{"formula": "Al5P2AsSb2", "sg": "I-4m2, #119", "xc": "PET-OMAD-S+D3(BJ) (machine-learned potential)", "G_H [GPa]": 32.37, "E_Hill [GPa]": 84.19, "elastic stiffness c11 [GPa]": 116.6, "elastic stiffness c12 [GPa]": 38.07, "elastic stiffness c13 [GPa]": 56.45, "elastic stiffness c33 [GPa]": 97.72}
{"formula": "titanium orthosilicate", "sg": "Pmc21, #26", "xc": "MACE-MPA-0+D3(BJ) (machine-learned potential)", "G_H [GPa]": 38.41, "E_Hill [GPa]": 76.04, "ν_H": -0.010, "longitudinal sound velocity v_l (polycrystalline) [km s⁻¹]": 5.017, "isotropic aggregate V_S [km s⁻¹]": 3.565, "Debye temperature from elastic constants [K]": 491.4}
{"formula": "BaSrMgH6", "sg": "P3m1", "xc": "DFT (r2SCAN)", "G_H [GPa]": 34.70, "E_Hill [GPa]": 82.01, "elastic stiffness c11 [GPa]": 93.48, "elastic stiffness c12 [GPa]": 15.81, "elastic stiffness c13 [GPa]": 21.73}
{"formula": "AuAgRb2Cs2P2", "sg": "C2, #5", "xc": "hybrid DFT (HSE06)", "G_H [GPa]": 6.88, "E_Hill [GPa]": 18.43, "CsRbAuP–CsRbAgP mixing energy (Ama2 endmembers as reference) [meV/atom]": -1.680, "ν_H": 0.339, "longitudinal sound velocity v_l (polycrystalline) [km s⁻¹]": 2.390, "isotropic aggregate V_S [km s⁻¹]": 1.180}
{"formula": "InIrFeZr", "sg": "F-43m, #216", "xc": "PET-OMat-S (machine-learned potential)", "G_H [GPa]": 70.54, "E_Hill [GPa]": 183.4, "elastic stiffness c11 [GPa]": 221.0, "elastic stiffness c12 [GPa]": 118.4, "elastic stiffness c44 [GPa]": 87.32, "ν_H": 0.300}
{"formula": "Ca2Zn3La", "sg": "P4/mmm", "xc": "SevenNet-0 (machine-learned potential)", "G_H [GPa]": 18.23, "E_Hill [GPa]": 47.32, "elastic stiffness c11 [GPa]": 60.76, "elastic stiffness c12 [GPa]": 29.44, "elastic stiffness c13 [GPa]": 27.22, "elastic stiffness c33 [GPa]": 61.46}
{"formula": "TaNbCl6Br2", "sg": "C2", "xc": "DFT (LDA)", "G_H [GPa]": 14.19, "E_Hill [GPa]": 37.27, "max. Γ phonon freq. (computed cell) [cm⁻¹]": 392.9, "NbCl3Br–TaCl3Br mixing energy (C2/m endmembers as reference) [meV/atom]": -1.866, "ν_H": 0.313}
{"formula": "TeSeO6", "sg": "R-3, #148", "case": "superlattice with a 1 + 1 repeat", "xc": "PET-MAD-S 1.6 (machine-learned potential)", "G_H [GPa]": 130.8, "E_Hill [GPa]": 294.9, "max. Γ phonon freq. (computed cell) [cm⁻¹]": 805.7, "ν_H": 0.127, "longitudinal sound velocity v_l (polycrystalline) [km s⁻¹]": 7.129, "isotropic aggregate V_S [km s⁻¹]": 4.660}